First-principles data

| crystal | symmetry | theory | result |
|---|---|---|---|
| Cs₂S₃ (dicesium trisulfide) | Cmc2₁ | r2SCAN meta-GGA | electron polaron level depth (E_CBM − ε_pol) 1.74 eV; electron self-trapping energy 0.50 eV; electron self-trapping energy at a metal or metalloid site 0.00 eV |
| wolframite indium niobate | - | r2SCAN meta-GGA | electron polaron level depth (E_CBM − ε_pol) 0.78 eV; electron self-trapping energy 0.20 eV; depth of the self-trapped electron level on Nb 0.78 eV |
| huntite-type terbium aluminum borate | - | r2SCAN meta-GGA | electron polaron level depth (E_CBM − ε_pol) 3.61 eV; electron self-trapping energy 1.19 eV |